Simulation summary

| Compound | Symmetry | Theory | Vibrational entropy at 300 K by SCPH in a potential corrected to r2SCAN [J/(mol K)] | Vibrational free energy at 300 K by SCPH in a potential corrected to r2SCAN [meV per atom] | Volume at 300 K by SCPH in a potential corrected to r2SCAN [Å³ per atom] | Anharmonicity σ at 300 K by SCPH in a potential corrected to r2SCAN |
|---|---|---|---|---|---|---|
| AgGaSeS | Cc | self-consistent phonons (a learned potential corrected by r²SCAN, on DFT's structure as the potential relaxed it when warm) | 149.6 | -33.8 | 23.28 | 0.277 |